compound	space group	theory	result
rhombohedral BaPbZr2O6	R3	HSE06	unit cell volume (hexagonal axes) 440.1 Å³; number of atoms in the cell 30; volume per atom 14.67 Å³
cubic CoHf2	Fm-3m	GGA-PBEsol	unit cell volume 228.0 Å³; number of formula units Z 4
monoclinic Cr6C	C2/m	r²SCAN	unit cell volume (154 atoms) 1776 Å³
trigonal YSc4InN6	P-3m1	r²SCAN-L	unit cell volume 145.6 Å³; number of atoms in the cell 12; volume per atom 12.13 Å³
cubic TlMn7O12	Im-3	PBE+U	unit cell volume (Z = 2) 430.0 Å³
tetragonal HfZrTiGeO8	I-4	PET-MAD-S 1.6 (machine-learned potential)	unit cell volume (Z = 2) 252.6 Å³; volume per atom 10.52 Å³
cubic Cu7Al	Fm-3m	r²SCAN	unit cell volume 376.6 Å³; number of atoms in the cell 32; volume per atom 11.77 Å³
orthorhombic Hg4SSe2Te	Cmmm	r²SCAN	unit cell volume (16 atoms) 386.0 Å³
FeCo2	C2/m	SevenNet-0 (machine-learned potential)	unit cell volume 128.5 Å³; number of formula units Z 4
trigonal TiCo2ZnGe2	P-3m1	r²SCAN	unit cell volume (6 atoms) 79.59 Å³
Heusler Ru2VSi	-	r²SCAN	unit cell volume (Z = 4) 205.1 Å³
hexagonal NbMo3N4	P-6m2	MACE-MPA-0 (machine-learned potential)	unit cell volume 81.94 Å³; number of atoms in the cell 8